According to Boltzmann transport with scattering in proportion to the density of states (r2SCAN's bands fitted to HSE06's, with spin-orbit coupling), rhombohedral Y₂GeCl₂ in R-3m, No. 166 (temperature: 600, bands: hse06) has a Seebeck coefficient α (no doping, 600 K, 1/τ ∝ DOS) of -227 μV/K.

At the r²SCAN level, cubic TiBe₄Al in F-43m, No. 216 shows a crystallographic density D_x of 2.88 g cm⁻³, an energy above the convex hull of competing phases of 204 meV atom⁻¹, a cohesive energy E_c of 3.99 eV atom⁻¹ and a total DOS at the Fermi energy of 0.45 per eV per atom.

According to r²SCAN, tetragonal Sc₃Ru in I-42m, No. 121 has a V/N of 20.7 Å^3/atom.

According to r2SCAN+U, orthorhombic V₃O₄ in Fdd2, No. 43 has a maximum atomic magnetic moment μ_max of 1.70 μB, a magnetization of 0.00 T, a Fermi-level spin polarization magnitude of 0.0 % and a min(E_non-FM) − E_FM of -97 meV per magnetic atom.

According to BLYP, rock-salt ScSb has a DOS near E_F (about ±0.2 eV) of 0.171 states/eV per atom and a ⟨v_F⟩ of 5.850 10⁵ m/s.

According to GGA-PBEsol, rhombohedral ScGaN₂ in R-3m, No. 166 (-0.5% biaxial strain in the (0001) plane) has a polycrystalline transverse sound velocity of 4.359 km/s and a θ_D from the mean sound velocity of 668.0 K.

According to r²SCAN, a lanthanum substitutional on barium in trigonal Ba₃P in P-31m, No. 162 (1 in 18) has a DOS near E_F (about ±0.4 eV) of 1.205 states/eV per atom.

At the GGA-PBEsol level, orthorhombic ScTaO₄ in Cmmm, No. 65 shows an ε_∞ (isotropic average) of 5.354 and a direction-averaged n(0) of 2.314.

According to GGA-PBEsol, hexagonal MgZnO₂ in P-6m2, No. 187 (-1% biaxial strain in the (0001) plane) has a V/N of 11.1 Å^3/atom.

At the r²SCAN level, orthorhombic BeB₂C₂ in Pmc2₁, No. 26 shows an enthalpy of formation of -0.14 eV atom⁻¹.

At the HSE level, tetragonal Cs₂GeBrF₅ in I4mm, No. 107 shows a theoretical direct band gap of 5.50 eV.

According to r2SCAN+U, monoclinic La₂ZnVO₆ in P2₁/c, No. 14 has a crystallographic density D_x of 6.70 g cm⁻³.